tetragonal Sc₂FeGa [P4/mmm, tetragonal] | DFT-r2SCAN | AFM ordering temperature (T_N) 901 K | mean-field transition temperature T_MF 1280 K | asymptotic Curie temperature 1150 K